DFT results

rhombohedral Ga8P7As (R3) by GGA-PBEsol → unit-cell volume (hexagonal axes) 894.7 Å³, number of formula units Z 3, volume per atom 18.64 Å³
KBiO2 (C2/c) by HSE06 → unit-cell volume (Z = 4) 315.5 Å³, volume per atom 19.72 Å³
KCdICl2 (Cmcm) by r2SCAN+rVV10 → unit-cell volume (Z = 4) 611.0 Å³
KAs2F7 (P21/c) by r2SCAN+rVV10 → unit-cell volume 615.2 Å³, number of atoms in the cell 40
tetragonal Zn2YSi2 (P4/mmm) by r²SCAN → unit-cell volume 86.74 Å³, number of atoms in the cell 5
A15 niobium by r²SCAN → unit-cell volume (8 atoms) 147.6 Å³
BiThTe2 (P-3m1) by r2SCAN+rVV10 → unit-cell volume (8 atoms) 313.3 Å³
orthorhombic Fe2Co3PtNi2 (Pmmm) by r²SCAN → unit-cell volume (8 atoms) 92.92 Å³